With r2SCAN shifted to the HSE06 gap, we obtain for HgAlF5 (Immm) a refractive index along the a axis at 589 nm of 1.51, a refractive index along the b axis at 589 nm of 1.49 and a refractive index at 589 nm for light polarized along c of 1.51.
Calculations on LaInSe2 (R-3m) with r2SCAN+rVV10 shifted to the HSE06 gap yield a n$_{⊥c}$ (λ = 589 nm) of 3.21 and a refractive index at 589 nm for light polarized along c of 3.41.
With r2SCAN+rVV10 shifted to the HSE06 gap, we obtain for C$_{6}$H$_{13}$O$_{3}$P (P2$_{1}$/m, #11) a principal index of refraction at λ = 589 nm with vibration direction 23° from c of 1.58, a n(589 nm) at 37° from the a axis of 1.60 and a refractive index along the b axis at 589 nm of 1.60.
With r2SCAN+rVV10 shifted to the HSE06 gap, we obtain for C10H12AgN3O6 (P-1, No. 2) a n(589 nm) at 42° from the a axis of 1.61, a n (λ = 589 nm, E at 54° to b) of 1.86 and a principal index of refraction at λ = 589 nm with vibration direction 25° from c of 1.95.
With r2SCAN+U shifted to the HSE06 gap, we obtain for SrNi2TeO6 (R3) a n$_{⊥c}$ (λ = 589 nm) of 2.03 and a refractive index at 589 nm for light polarized along c of 2.00.
With r2SCAN+U+rVV10 shifted to the HSE06 gap, we obtain for CsW$_{3}$Br$_{3}$Cl$_{4}$ (P$\bar{3}$1c, #163) a n$_{⊥c}$ (λ = 589 nm) of 2.30 and a refractive index at 589 nm for light polarized along c of 2.27.
Calculations on InSbS$_{3}$ (Pnma, #62) with r2SCAN+rVV10 shifted to the HSE06 gap yield a refractive index along the a axis at 589 nm of 3.15, a refractive index along the b axis at 589 nm of 3.30 and a refractive index at 589 nm for light polarized along c of 3.40.
Calculations on RbHoSnBr$_{6}$ (P312, #149) with r2SCAN+rVV10 shifted to the HSE06 gap yield a n$_{⊥c}$ (λ = 589 nm) of 2.00 and a refractive index at 589 nm for light polarized along c of 1.92.
With r2SCAN+U shifted to the HSE06 gap, we obtain for NaMn(CO$_{3}$)(PO$_{4}$) (P2$_{1}$, #4) a n(589 nm) at 13° from the a axis of 1.77, a refractive index along the b axis at 589 nm of 1.79 and a principal index of refraction at λ = 589 nm with vibration direction 15° from c of 2.02.
With r2SCAN+rVV10 shifted to the HSE06 gap, we obtain for Cu$_{2}$PtBr$_{6}$ (R$\bar{3}$, #148) a n$_{⊥c}$ (λ = 589 nm) of 4.09 and a refractive index at 589 nm for light polarized along c of 3.37.
Calculations on K3Bi3SnO8 (R-3m) with r2SCAN shifted to the HSE06 gap yield a n$_{⊥c}$ (λ = 589 nm) of 2.28 and a refractive index at 589 nm for light polarized along c of 2.05.
Calculations on C$_{17}$H$_{12}$F$_{3}$NO$_{2}$ (P$\bar{1}$, #2) with r2SCAN+rVV10 shifted to the HSE06 gap yield a n (λ = 589 nm, E at 32° to b) of 1.57, a n(589 nm) at 41° from the a axis of 1.88 and a principal index of refraction at λ = 589 nm with vibration direction 37° from c of 2.02.
Calculations on C$_{12}$H$_{9}$BrClN$_{3}$O$_{4}$ (P$\bar{1}$, #2) with r2SCAN+rVV10 shifted to the HSE06 gap yield a n (λ = 589 nm, E at 36° to b) of 1.69, a principal index of refraction at λ = 589 nm with vibration direction 39° from c of 1.93 and a n(589 nm) at 41° from the a axis of 2.07.
Calculations on RbNdGeS4 (P21/m) with r2SCAN+rVV10 shifted to the HSE06 gap yield a principal index of refraction at λ = 589 nm with vibration direction 33° from c of 2.24, a refractive index along the b axis at 589 nm of 2.29 and a n(589 nm) at 15° from the a axis of 2.35.
With r2SCAN shifted to the HSE06 gap, we obtain for BaCa2MoN4 (Pmn21) a refractive index along the a axis at 589 nm of 2.43, a refractive index along the b axis at 589 nm of 2.43 and a refractive index at 589 nm for light polarized along c of 2.40.
With r2SCAN shifted to the HSE06 gap, we obtain for Ba$_{3}$MgSb$_{2}$O$_{9}$ (P$\bar{3}$m1, #164) a n$_{⊥c}$ (λ = 589 nm) of 2.03 and a refractive index at 589 nm for light polarized along c of 2.05.
With r2SCAN shifted to the HSE06 gap with spin–orbit coupling, we obtain for BiScIn$_{2}$O$_{6}$ (R3, #146) a n$_{⊥c}$ (λ = 589 nm) of 2.35 and a refractive index at 589 nm for light polarized along c of 2.28.
Calculations on Tl2VCl4 (I4/mmm) with r2SCAN+U+rVV10 shifted to the HSE06 gap yield a n$_{⊥c}$ (λ = 589 nm) of 2.04 and a refractive index at 589 nm for light polarized along c of 2.07.
With r2SCAN+U shifted to the HSE06 gap, we obtain for Rb$_{2}$NaFeO$_{3}$ (Cmme, #67) a refractive index along the a axis at 589 nm of 1.84, a refractive index along the b axis at 589 nm of 1.84 and a refractive index at 589 nm for light polarized along c of 1.83.
Calculations on KNa2PbF8 (P2/m) with r2SCAN shifted to the HSE06 gap yield a principal index of refraction at λ = 589 nm with vibration direction 17° from c of 1.39, a refractive index along the b axis at 589 nm of 1.42 and a n(589 nm) at 17° from the a axis of 1.54.
With r2SCAN+rVV10 shifted to the HSE06 gap, we obtain for Se$_{3}$S$_{2}$ (Cc, #9) a refractive index along the b axis at 589 nm of 2.35, a principal index of refraction at λ = 589 nm with vibration direction 26° from c of 2.72 and a n(589 nm) at 51° from the a axis of 2.90.
Calculations on LiAc$_{4}$PtO$_{8}$ (Cmmm, #65) with r2SCAN shifted to the HSE06 gap yield a refractive index along the a axis at 589 nm of 1.65, a refractive index along the b axis at 589 nm of 2.17 and a refractive index at 589 nm for light polarized along c of 1.78.
Calculations on C$_{14}$H$_{15}$NO (Pc, #7) with r2SCAN+rVV10 shifted to the HSE06 gap yield a principal index of refraction at λ = 589 nm with vibration direction 15° from c of 1.66, a refractive index along the b axis at 589 nm of 1.81 and a n(589 nm) at 32° from the a axis of 2.01.